non-crystalline Ge₀.₃₆Sb₀.₃₄Te₀.₃ by r²SCAN with HSE06's shift (remark: a learned potential made the glass; this method failed a lab check: Tauc gap, between like materials) -> theoretical optical band gap (Tauc) 0.347 eV
non-crystalline Al₀.₇₄Ge₀.₁₄Si₀.₁₂O₁.₆₃ by r²SCAN with HSE06's shift (remark: a learned potential made the glass) -> theoretical optical band gap (Tauc) 4.952 eV, index of refraction at 633 nm 1.684
non-crystalline Ge₀.₁₃Sb₀.₁₄Te₀.₇₃ by r²SCAN with HSE06's shift (remark: a learned potential made the glass; this method failed a lab check: Tauc gap, between like materials) -> theoretical optical band gap (Tauc) 0.518 eV
non-crystalline Ge₀.₀₈Sb₀.₂₇Te₀.₀₈Se₀.₅₇ by r²SCAN with HSE06's shift (remark: a learned potential made the glass; this method failed a lab check: Tauc gap, between like materials) -> theoretical optical band gap (Tauc) 1.360 eV
amorphous Si95Al5 oxynitride with 44% N by r²SCAN with HSE06's shift (remark: a learned potential made the glass) -> theoretical optical band gap (Tauc) 5.00 eV, index of refraction at 633 nm 1.725
non-crystalline Si₀.₅₉B₀.₂₉Al₀.₀₇Ba₀.₀₅O₁.₇₇ by r²SCAN with HSE06's shift (remark: a learned potential made the glass) -> theoretical optical band gap (Tauc) 7.404 eV, index of refraction at 633 nm 1.493
non-crystalline silicon aluminum oxynitride (Al/(Si+Al) = 0.24, N/(N+O) = 0.57) by r²SCAN with HSE06's shift (remark: a learned potential made the glass) -> theoretical optical band gap (Tauc) 4.897 eV, index of refraction at 633 nm 1.826
non-crystalline Ta₀.₅₂Zr₀.₄₈O₂.₂₆ by r²SCAN with HSE06's shift (remark: a learned potential made the glass) -> theoretical optical band gap (Tauc) 4.784 eV, index of refraction at 633 nm 2.157
non-crystalline In₀.₀₅Ge₀.₀₈Se₀.₈₇ by r²SCAN with HSE06's shift (remark: a learned potential made the glass; this method failed a lab check: Tauc gap, between like materials) -> theoretical optical band gap (Tauc) 1.412 eV
non-crystalline Zr₀.₅₇Nb₀.₄₃O₂.₂₁₅ by r²SCAN with HSE06's shift (remark: a learned potential made the glass) -> theoretical optical band gap (Tauc) 4.353 eV, index of refraction at 633 nm 2.209
non-crystalline Hf₀.₇₉Zr₀.₁₄Ta₀.₀₇O₂.₀₄ by r²SCAN with HSE06's shift (remark: a learned potential made the glass) -> theoretical optical band gap (Tauc) 5.234 eV, index of refraction at 633 nm 2.127
non-crystalline La₀.₄₄Ta₀.₂₅Si₀.₂₁Hf₀.₁O₁.₉₀₅ by r²SCAN with HSE06's shift (remark: a learned potential made the glass) -> theoretical optical band gap (Tauc) 5.329 eV, index of refraction at 633 nm 1.961
non-crystalline Bi₀.₅₃Pb₀.₃₃Ta₀.₁₄O₁.₄₇₅ by r²SCAN with HSE06's shift (remark: a learned potential made the glass) -> theoretical optical band gap (Tauc) 3.161 eV, index of refraction at 633 nm 2.280
non-crystalline Si₀.₇₅Mg₀.₂₅O₁.₇₅ by r²SCAN with HSE06's shift (remark: a learned potential made the glass) -> theoretical optical band gap (Tauc) 6.443 eV, index of refraction at 633 nm 1.524
non-crystalline Ti₀.₄₉Ge₀.₃₉Si₀.₁₂O₂ by r²SCAN with HSE06's shift (remark: a learned potential made the glass) -> theoretical optical band gap (Tauc) 4.606 eV, index of refraction at 633 nm 1.899